Calculated properties

| Compound | Space group | Theory | Basal spacing of the crystal [angstrom] | d_min (interlayer, atom to atom) [angstrom] |
|---|---|---|---|---|
| Ca2NiSi | R3m | r²SCAN+rVV10 | 7.55 | 4.34 |
| SrZrBr6 | C2/m | r²SCAN+rVV10 | 5.71 | 3.84 |
| tetragonal Fe₂KRbP₂ | P4mm | r²SCAN+rVV10 | 11.01 | 5.40 |